{"formula": "hexagonal SrZn₅", "sg": "P6/mmm, no. 191", "case": "lattice parameters set to LaZn₅ values", "xc": "GGA-PBE", "average DOS within approximately ±0.2 eV of the Fermi level [states/eV per atom]": 0.357}
{"formula": "tetragonal LiAgSb₂", "sg": "P4/nmm, no. 129", "xc": "GGA-PBEsol", "lowest ω_opt(Γ) (< 0 if imaginary) [1/cm]": -46.63}